Simulation summary

compound  symmetry  case  theory  remark  result  expt.
C₉H₄ClNO₄  P2₁/c  -  r2SCAN+rVV10  -  field gradient Vzz (N) -1.69 ×10²¹ V/m²; field gradient's asymmetry (N) 0.42; quadrupole coupling size (N) 0.834 MHz; highest NQR line (N) 0.714 MHz; field gradient Vzz (Cl) 36.7 ×10²¹ V/m²; field gradient's asymmetry (Cl) 0.23  -
SrRh₂Ge  Cmcm  -  r2SCAN meta-GGA  -  colour CIELAB (L*) 74; colour CIELAB (a*) 2; colour CIELAB (b*) 3; colour CIELAB (C*) 3  -
NaAgNpBr₆  P3̄1c  -  r2SCAN+rVV10  -  nearest neighbours (Np–Br) 2.77 Å; nearest neighbours (Ag–Br) 2.85 Å; nearest neighbours (Na–Br) 2.91 Å  -
glassy Si₂N₂O  -  N-site H  HSE06 hybrid DFT  this method missed its lab check in oxides; a learned potential made the glass  standard deviation over sites of the vertical level above valence band (charge +2 to +1) 0.28 eV; standard deviation over sites of the vertical level above valence band (charge +1 to 0) 0.72 eV; standard deviation over sites of the vertical level above valence band (charge -1 to 0) 0.79 eV  -
Er₄Ir₇Ge₆  Im3̄m  -  r2SCAN meta-GGA  -  permittivity at 633 nm (ε1) 21; permittivity at 633 nm (ε2) 15  -
ordered ZnTe₀.₅Se₀.₅  R3m  Se antisite on the Te site, under the most favorable growth conditions for the defect  r2SCAN+rVV10 with HSE06 band edges  -  formation energy with Fermi level in mid gap 0.02 eV  -
hcp Mg  P6₃/mmc  -  r2SCAN meta-GGA  -  resistivity at 300 K (a) 4.4 μΩ cm; resistivity at 300 K (c) 3.7 μΩ cm  resistivity = 4.53 μΩ cm (hcp, single crystal, in the basal plane), resistivity = 3.94 μΩ cm (single crystal, along c, 300 K)
CaIn₂As₂  R3̄m  at T = 300 K  r2SCAN+rVV10  -  median free path (heat carriers) 42 nm; median speed (heat carriers) 1.9 km/s; median lifetime (heat carriers) 21 ps  -
LaMg₉Zn₂  I4₁/amd  -  r2SCAN meta-GGA  -  resistivity times mean free path along worst axis 29.2 ×10⁻¹⁶ Ω m²  -
Ca₇GeN₆  Pbcn  -  r2SCAN meta-GGA  -  electron mass (along b) 0.35 m_e; electron mass (along c) 0.39 m_e; electron mass (along a) 0.41 m_e  -
PbAl(OH)2F3  P-1  at 300 K  r2SCAN+rVV10  -  cubic forces at classical thermal displacements percent of harmonic 17; four phonon percent of heat carrying phonons scattering 8; tunnelling percent of conductivity 11  -
K2MnI5Br  I4mm  on the lattice of Rb2MnI5Br  DFT (PBEsol)  -  lowest optical phonon at the zone centre (negative if imaginary) -26.76 cm⁻¹  -
HfZrW₂Si₂  Amm2  -  DFT (PBEsol)  -  volume 16.5 Å³/atom  -
Cu2Be7SnTe10  P-421m  (111) surface  r2SCAN meta-GGA  may be polar  surface energy 0.41 J/m2  -
VIrPt2  Ama2  -  r2SCAN + spin-orbit coupling  -  magnetic anisotropy constant 2.23 MJ/m³; magnetic anisotropy energy 0.80 meV per magnetic atom  -
murchisite (Cr₅S₆)  P3̄1c  -  r2SCAN meta-GGA  -  net moment 0.31 μB/atom  saturation moment per atom = 0.05 μB (ordered NiAs type, maximum value, in ferrimagnetic state above 158 K)
Ba₁₂BiV₇O₃₂  Cm  neutral O vacancy, in the oxygen-rich limit  r2SCAN meta-GGA  -  defect formation energy 0.36 eV  -
Mn7Al12  P-1  -  r2SCAN meta-GGA  -  volume 14.5 Å³/atom  -
BaHgSe2  Pmc21  -  r2SCAN meta-GGA  -  energy of formation -1.36 eV/atom  -
HfWSi₂C₄  P3m1  -  rev-vdW-DF2  -  volume 12.3 Å³/atom  -
Rb₄PaNp₃Te₈  R3̄m  -  r2SCAN+rVV10  -  volume 38.3 Å³/atom  -
Be₂Si₈C₉  P4̄m2  -  HSE06 hybrid DFT  -  computed band gap 1.15 eV  -
ZrInBi₂  P4/mmm  -  r2SCAN+rVV10  -  colour CIELAB (L*) 81; colour CIELAB (a*) 2; colour CIELAB (b*) 9; colour CIELAB (C*) 9  -
La₃Ga₄Ge  I4/mcm  -  r2SCAN meta-GGA  -  interband ε2 (3 eV) 13; interband ε2 (5 eV) 8.5  -